First-principles data

1. F-43m ScPtSb(110)/Fd-3m Si(110) junction: r2SCAN+rVV10 with HSE06 band edges valence band offset E_v(film) − E_v(substrate) 0.677 eV, conduction band offset E_c(film) − E_c(substrate) 0.339 eV
2. BaAg2AlS4 [I222, No. 23]: DFT-r2SCAN average partial charge on silver by Bader partitioning 0.45 e, average partial charge on barium by Bader partitioning 1.51 e, average partial charge on aluminum by Bader partitioning 2.34 e, average partial charge on sulfur by Bader partitioning -1.19 e
3. ZnCrF6 [R-3, No. 148]: DFT-HSE06 calculated E_g (direct) 3.20 eV
4. I-42d AgInS2(101)/I-42d CdSnP2(101) junction, coincidence cell 2: r2SCAN+rVV10 separation work 0.93 J/m², minimum atom–atom separation across the interface 2.11 Å, dipole at the interface 0.79 eV
5. In2Ga3Sb5 [F222, No. 22], substitutional Hg impurity at the Ga site (site 2 of 2), 1 in 9: MACE-MPA-0+D3(BJ) (machine-learned potential) substitution energy 0.63 eV
6. Cu2V3(P5TeO20)(PO4) [P1, No. 1]: r2SCAN+U single-crystal elastic constant C11 193 GPa, single-crystal elastic constant C12 67.6 GPa, single-crystal elastic constant C13 73.8 GPa, single-crystal elastic constant C22 158 GPa, single-crystal elastic constant C23 53.7 GPa, single-crystal elastic constant C33 187 GPa
7. Bi2HfS5 [Cmcm, No. 63]: r2SCAN+rVV10 minimum hafnium–sulfur bond distance d_min 2.48 Å, minimum bismuth–sulfur bond distance d_min 2.65 Å
8. LiEu3O4 [Pnma, No. 62]: DFT-r2SCAN ratio of bulk to shear moduli (K/G) 1.74, longitudinal elastic wave velocity (v_l) 4.78 km/s, sound velocity v_T (shear mode) 2.72 km/s, average sound speed v_avg 3.03 km/s, Debye characteristic temperature 372 K, theoretical minimum κ_L 0.97 W m⁻¹ K⁻¹